Computed values

Formula & Symmetry & Theory & Result \\
\hline
sodium aluminum telluride (NaAlTe2) & I4/mcm, No. 140 & DFT-HSE06 & computed band gap 2.06 eV \\
calcium lanthanum iron oxide (CaLaFe2O6) & Pmn21, No. 31 & r²SCAN+U & nearest neighbours (Fe–O) 1.96 Å; nearest neighbours (Ca–O) 2.38 Å; nearest neighbours (La–O) 2.42 Å \\
MnTaO4 & C2/m & r²SCAN+U shifted to the HSE06 gap & refractive index at 589 nm (at 7° from a) 2.01; refractive index at 589 nm (along b) 2.19; refractive index at 589 nm (nearly perpendicular to the ab plane) 2.26 \\
Ba3Zn3Bi & P63/m & DFT-r2SCAN & unscreened plasma energy of free electrons 2.21 eV; least unscreened plasma energy over polarisations 0.64 eV; lowest plasmon 9.43 eV; sunlight absorbed by an opaque piece 50 %; daylight through a 10 nm film 34 %; width of hyperbolic range 0.41 eV \\